DFT results

| crystal | space group | functional | volume of the unit cell (26 atoms) [Å³] | volume per atom [Å³] |
|---|---|---|---|---|
| rubidium sodium zinc oxide (Rb2Na4Zn2O5) | C2/m, no. 12 | r2SCAN | 439.7 | 16.91 |